First-principles data

Y5Zn6Zr [Cmmm, #65] by DFT (r2SCAN) → total spin moment 0.00 μB/formula unit
PtTi2Te4 [R-3m] by r2SCAN+rVV10 → total spin moment 0.00 μB/formula unit